DFT-r2SCAN gives Ga2PtRuLa (P4/nmm) a La 5d projected DOS at the Fermi level (states/eV per La atom) of 0.56, a La 4f projected DOS at the Fermi level (states/eV per La atom) of 0.098, a Ru 4d projected DOS at the Fermi level (states/eV per Ru atom) of 0.82, a Pt 5d projected DOS at the Fermi level (states/eV per Pt atom) of 0.30, a Ga 4s projected DOS at the Fermi level (states/eV per Ga atom) of 0.060 and a Ga 4p projected DOS at the Fermi level (states/eV per Ga atom) of 0.55.

r²SCAN+rVV10 gives MnSrC (P4/nmm) a Sr 4d projected DOS at the Fermi level (states/eV per Sr atom) of 0.21, a Mn 3d projected DOS at the Fermi level (states/eV per Mn atom) of 0.39 and a C 2p projected DOS at the Fermi level (states/eV per C atom) of 0.068.

DFT-r2SCAN gives Pt4NiCo5 (Pmmm) a Co 3d projected DOS at the Fermi level (states/eV per Co atom) of 0.79, a Ni 3d projected DOS at the Fermi level (states/eV per Ni atom) of 0.55 and a Pt 5d projected DOS at the Fermi level (states/eV per Pt atom) of 0.27.

DFT-r2SCAN predicts that CuIr4Ca2Ge3 (P-4m2) has a Ca 3d projected DOS at the Fermi level (states/eV per Ca atom) of 0.20, an Ir 5d projected DOS at the Fermi level (states/eV per Ir atom) of 0.37, a Cu 3d projected DOS at the Fermi level (states/eV per Cu atom) of 0.21, a Ge 4s projected DOS at the Fermi level (states/eV per Ge atom) of 0.050 and a Ge 4p projected DOS at the Fermi level (states/eV per Ge atom) of 0.25.

DFT-r2SCAN predicts that CaIr4B4 (P42/nmc) has a Ca 3d projected DOS at the Fermi level (states/eV per Ca atom) of 0.25, an Ir 5d projected DOS at the Fermi level (states/eV per Ir atom) of 0.49 and a B 2p projected DOS at the Fermi level (states/eV per B atom) of 0.18.

DFT-r2SCAN predicts that Ag3Li4KCl12 (Im-3) has an Ag 4d projected DOS at the Fermi level (states/eV per Ag atom) of 1.32 and a Cl 3p projected DOS at the Fermi level (states/eV per Cl atom) of 0.88.

DFT-r2SCAN predicts that Ti5CO2N2 (R-3m) has a Ti 3d projected DOS at the Fermi level (states/eV per Ti atom) of 0.89, a C 2p projected DOS at the Fermi level (states/eV per C atom) of 0.055, an O 2p projected DOS at the Fermi level (states/eV per O atom) of 0.11 and a N 2p projected DOS at the Fermi level (states/eV per N atom) of 0.12.

DFT-r2SCAN predicts that AlZnIr2Y2 (Ibam) has an Y 4d projected DOS at the Fermi level (states/eV per Y atom) of 0.60, an Ir 5d projected DOS at the Fermi level (states/eV per Ir atom) of 0.37, a Zn 3d projected DOS at the Fermi level (states/eV per Zn atom) of 0.011 and an Al 3p projected DOS at the Fermi level (states/eV per Al atom) of 0.52.